First-principles data

1. HfCeCa₂N₄ in P2/m: r²SCAN shifted to the HSE06 gap index of refraction at 589 nm for light polarized perpendicular to the ab-plane 2.99, index of refraction along b at a wavelength of 589 nm 3.28, real part of the refractive index for E ∥ a at 589 nm 3.44
2. Pd₄ZrSc₃ in R3̄m: r²SCAN reflectance dip wavelength 440 nm, dip reflectivity R_dip 22 %
3. ZnLa₂Se₄ in Fd3̄m, 300 K: r²SCAN+rVV10 50% thermal conductivity accumulation frequency 32 cm⁻¹, 90% thermal conductivity accumulation frequency 83 cm⁻¹
4. Ga₃ZnSc₄ in R3̄m: r²SCAN R at λ = 450 nm 53 %, R at λ = 550 nm 57 %, R at λ = 633 nm 58 %, R at λ = 650 nm 58 %